DFT results

We ran DFT (r2SCAN) on Dy4CrGa12 in Im-3m, no. 229 and found that its unit cell volume is 632.7 Å³ and its number of atoms in the cell is 34.

When ZrPt3Se8 in P2/m is calculated with PBE+D3(BJ), the conventional cell volume (Z = 1) is 256.4 Å³.

When BaWO3 in Pm-3m, no. 221 is calculated with WC, the volume of the unit cell (5 atoms) is 65.35 Å³.

When TaN in P63mc, no. 186 is calculated with DFT (PBEsol), the unit cell volume is 51.21 Å³, the number of atoms in the cell is 4 and the volume per atom is 12.80 Å³.

We ran DFT (r2SCAN) on BaRhSiN in P4/nmm and found that its unit cell volume (Z = 2) is 147.4 Å³ and its volume per atom is 18.43 Å³.

When Cr3Si-type V3Ge is calculated with DFT (LDA), the unit cell volume (8 atoms) is 101.5 Å³ and the volume per atom is 12.69 Å³.

When karrooite (MgTi2O5) in Cmcm is calculated with DFT (PBEsol), the unit cell volume (Z = 4) is 361.6 Å³.

We ran SevenNet-l3i5 (machine-learned potential) on Ru3PtPdNi7 in Pmmm, no. 47 and found that its volume of the unit cell is 150.2 Å³ and its number of formula units Z is 1.